DFT results

We ran r²SCAN+rVV10 on Tl3TmSc2Te6 (space group C2/m) and found that its cell volume V (24 atoms) is 763.7 Å³ and its volume per atom is 31.82 Å³.

When Hf2Si (space group I4/mcm, tetragonal) is calculated with DFT (LDA), the cell volume V (12 atoms) is 213.0 Å³.